r2SCAN with HSE06 band edges gives a film of gadolinium diboride on aluminum antimonide (001) (remark: this method failed its lab check; 4f levels left out) an n-type Schottky barrier height of 0.77 eV and a p-type Schottky barrier height of 0.80 eV.
EAM (force field) predicts that Pd$_{3}$Co$_{5}$ (R3m) has a Voigt–Reuss–Hill shear modulus of 60.97 GPa, a Hill Young's modulus E$_{H}$ of 164.6 GPa, a second-order elastic constant C$_{11}$ of 283.8 GPa, a second-order elastic constant C$_{12}$ of 141.1 GPa, a second-order elastic constant C$_{13}$ of 124.0 GPa and a second-order elastic constant C$_{33}$ of 297.5 GPa.
HSE gives BiSnBa$_{4}$ (I4$_{1}$/amd) a calculated bandgap energy of 0.00 eV.
r2SCAN+rVV10 predicts that C$_{18}$H$_{16}$ClN$_{2}$OP (P-1) has an electron DOS mass m$_{de}$ of 12 m_e, a N$_{c}$ at room temperature of 1e+21 cm^-3, a ΔE to next CB of 0.00 eV, an effective mass of a hole (m*$_{h}$) of 12 m_e, a hole DOS effective mass of 9.5 m_e and a valence band effective density of states N$_{v}$ at room temperature of 7.4e+20 cm^-3.
r2SCAN+rVV10 predicts that C$_{3}$H$_{6}$N$_{7}$NaO$_{2}$ (C2/c) has an enthalpy of formation of -0.33 eV/atom.
r²SCAN gives the (010) facet of V$_{3}$SiC (Cmcm) (2 Si termination above 2 V and, on the other side, 2 V termination above V) a mean surface energy γ of 2.95 J m⁻² and a mean direction-averaged surface stress (tensile positive) of 2.1 N/m.
r²SCAN gives Sc4Mn2Zn3C3 (C2/c) an EFG V$_{zz}$ (Mn) of 2.01 ×10²¹ V/m², a Mn-site field-gradient asymmetry parameter of 0.82, an absolute value of eQV_zz/h at the manganese nucleus of 16.0 MHz and a Mn NQR frequency ν$_{NQR}$ (highest line) of 4.37 MHz.
HISS gives a N substitutional on O (N$_\text{O}$) (2-fold site) in dilithium sulfate (Cmcm) (1 in 24) a calculated largest energy gap near the Fermi level of 4.626 eV, a calculated gap between the highest occupied and lowest unoccupied levels of 4.018 eV, a net spin magnetic moment per cell of 1 μB and a largest on-site spin moment of 0.558 μB.